Formula & Space group & lab value & Theory & Remark & Result \\
\hline
Li$_4$Mn$_3$O$_7$ & P-1, No. 2 & - & r2SCAN+U & - & magnetisation μ$_{0M}$ 0.28 T \\
w-boron nitride & - & BN (cubic, F-43m): thermal conductivity 749 W/(m K) (300 K); BN (h-BN, P63/mmc): thermal conductivity 602 W/(m K) (in the basal plane, 298 K, trilayer, uncertainty 247); BN (hexagonal (α-BN), P63/mmc): thermal conductivity 2.9 W/(m K) (along c) & r2SCAN & - & lowest zone-center optical phonon frequency (negative if imaginary) 485.8 cm⁻¹; isotropic average of the lattice thermal conductivity tensor at room temperature 655.2 W m-1 K-1; κ$_L$ perpendicular to c at room temperature 671.3 W m-1 K-1; c-axis lattice thermal conductivity at room temperature 623.2 W m-1 K-1; κ$_l$,avg (300 K, no isotope scattering) 1294 W m-1 K-1 \\
Zr$_8$VSn$_2$ & Immm, No. 71 & - & r2SCAN & - & calculated band gap E$_g$ 0.00 eV \\
Im-3m Nb(100) on Pm-3m BaZrO3(100), fit 2 & - & - & r2SCAN+rVV10 & this method failed a lab check: work of separation & work of interfacial separation 2.09 J/m2 \\